At the r2SCAN+rVV10 with independent particles and HSE06's gap, where absorption reaches 1 per μm level, Cs₄ZrTe₃Se [No. 161] shows a photon energy at which absorption reaches 1 per μm of 3.20 eV. According to r2SCAN with independent particles and HSE06's gap, where absorption reaches 1 per μm, antifluorite Li₂S (gap: HSE06, wavelength: 589, thickness: 500) (remark: by direct transitions alone, 1.02 eV above the indirect gap) has a photon energy at which absorption reaches 1 per μm of 5.36 eV. At the r2SCAN with independent particles and HSE06's gap, where absorption reaches 1 per μm level, KSbS₂ [No. 15] (remark: by direct transitions alone, 0.19 eV above the indirect gap) shows a photon energy at which absorption reaches 1 per μm of 2.49 eV. At the r2SCAN+rVV10 with independent particles and HSE06's gap, where absorption reaches 1 per μm level, YOBr3 [Cmc21] (remark: 0.81 eV above the gap) shows a photon energy at which absorption reaches 1 per μm of 3.12 eV. At the r2SCAN with independent particles and HSE06's gap, where absorption reaches 1 per μm level, KY(TeO₃)₂ [No. 62] (remark: 0.35 eV above the gap) shows a photon energy at which absorption reaches 1 per μm of 4.59 eV. At the an independent-particle absorption spectrum (r2SCAN+D4, shifted to HSE06's gap) level, NbSBr3 [P63/m] (remark: by direct transitions alone, 0.15 eV above the indirect gap) shows a photon energy at which absorption reaches 1 per μm of 1.93 eV. According to r2SCAN with independent particles and HSE06's gap, where absorption reaches 1 per μm, CuWO₂(AsO₄) [No. 62] (remark: by direct transitions alone, 0.11 eV above the indirect gap) has a photon energy at which absorption reaches 1 per μm of 2.80 eV. At the r2SCAN+rVV10 with independent particles and HSE06's gap, where absorption reaches 1 per μm level, Mo₃Se₂S₄ [No. 38] (remark: by direct transitions alone, 0.26 eV above the indirect gap) shows a photon energy at which absorption reaches 1 per μm of 2.05 eV.